Calculated properties

[SOGGA11] ordered CoSi0.5Ge1.5 (Pn-3m, #224): volume of the conventional unit cell (12 atoms) = 179.1 Å³, volume per atom = 14.93 Å³
[PET-OMAD-S (machine-learned potential)] LiAlS2 (P-3m1, #164): volume of the conventional unit cell = 62.29 Å³, number of formula units Z = 1
[r2SCAN] wittichenite-type Cu3SbS3: volume of the conventional unit cell (28 atoms) = 536.2 Å³
[PBEsol] TaSe4 (P4/mcc, #124): volume of the conventional unit cell (10 atoms) = 220.4 Å³